First-principles data

| Compound | Space group | Functional | Result |
|---|---|---|---|
| Sn2Cu3Ag3 | Pm, monoclinic | PET-OMat-S (machine-learned potential) | unit cell volume (8 atoms) 136.1 Å³ |
| Zn4Y | Cmcm, orthorhombic | DFT-r2SCAN | unit-cell volume 353.2 Å³; number of formula units Z 4 |
| In5Os2Zr4 | Pbam, orthorhombic | DFT-r2SCAN | unit-cell volume 463.8 Å³; number of formula units Z 2 |
| EuVP2O8 | C2/m, monoclinic | r2SCAN+U | conventional cell volume (Z = 2) 294.5 Å³ |
| YTiTaO6 | P-31c | DFT-r2SCAN | cell volume V 224.4 Å³; number of formula units Z 2 |
| Ga3AuLa4 | Pmm2, orthorhombic | DFT-r2SCAN | unit cell volume 223.5 Å³; number of atoms in the cell 8 |
| NbCa2O4 | I4/mmm, tetragonal | DFT-PBEsol | unit cell volume (Z = 2) 186.1 Å³ |
| SrMgC2O6 | R-3 | SevenNet-l3i5 (machine-learned potential) | unit cell volume (hexagonal axes) 356.7 Å³; number of formula units Z 3; volume per atom 11.89 Å³ |